Computed values

compound  functional  remark  n-type barrier height [eV]  p-type barrier height [eV]
VSn$_{2}$/CdTe(001)  r²SCAN with HSE06 band edges  this method failed its lab check  0.34  0.91
MoTe$_{2}$ monolayer contacted by TaS$_{2}$  r²SCAN+rVV10 with HSE06 band edges  this method failed a lab check: a barrier's change between two contacts, against spectra  1.39  -0.0183
Sn/4H-SiC(000$\bar{1}$)  r²SCAN with HSE06 band edges  this method failed its lab check  2.43  0.70
cubic NiAl (110) on top of cubic Tl2PtCl6 (110)  r²SCAN+rVV10 with HSE06 band edges  this method failed a lab check: a barrier's change between two metals on one substrate  0.82  1.74